Calculated properties

Ga2ScAsS3 in Cm by PBEsol => volume of the unit cell (Z = 2) 337.7 Å³
Ir$_{2}$Mg$_{3}$Ru$_{2}$ScZn$_{4}$ in Cm by PET-OMat-S (machine-learned potential) => unit cell volume (24 atoms) 368.5 Å³
CoGe$_{2}$Ni$_{3}$Si$_{2}$ in Pmn2$_{1}$ by r²SCAN => cell volume V (16 atoms) 199.4 Å³
Pt2Mo-type VNi2 in Immm by PET-OMat-S (machine-learned potential) => unit-cell volume (Z = 2) 68.49 Å³, volume per atom 11.42 Å³
HfS$_{6}$Se$_{2}$TiZr$_{2}$ in Cm by HSE06+D3 => unit-cell volume (24 atoms) 549.8 Å³, volume per atom 22.91 Å³
Fe3C2 in Pnma by MACE-MPA-0 (machine-learned potential) => conventional cell volume (20 atoms) 160.6 Å³
HfN$_{5}$Ti$_{5}$ in Cm by r²SCAN => cell volume (Z = 2) 236.3 Å³
Ge$_{3}$Ni$_{2}$Ta$_{5}$ in C2/m by r²SCAN => cell volume V (40 atoms) 600.8 Å³, volume per atom 15.02 Å³
CoSi2 in I4/mcm by HSE06 => unit-cell volume (Z = 4) 140.2 Å³, volume per atom 11.69 Å³
MoRu$_{6}$ in C2/m by SevenNet-l3i5 (machine-learned potential) => unit cell volume (Z = 2) 198.9 Å³
Na4In3AlTe8 in P-42m by r²SCAN+rVV10 => unit cell volume 485.4 Å³, number of formula units Z 1
Ba$_{2}$CaO$_{6}$U in P2$_{1}$/c by r²SCAN+D3(BJ) => unit cell volume (Z = 2) 324.2 Å³
CoCl$_{3}$ (cobalt(III) chloride) in P3$_{2}$12 by rVV10 (remark: doubtful: the cells may differ in a second way, such as a distortion that only some of them made, so their differences needn't come from the stated change) => volume of the unit cell (24 atoms) 497.3 Å³
Os$_{2}$Sc in Fd$\bar{3}$m by HISS => conventional cell volume (24 atoms) 390.2 Å³, volume per atom 16.26 Å³
Y2Al3 in Fdd2 by r²SCAN => conventional cell volume 902.0 Å³, number of formula units Z 8
IrAs3 in Im-3 by r²SCAN => volume of the conventional unit cell (32 atoms) 617.3 Å³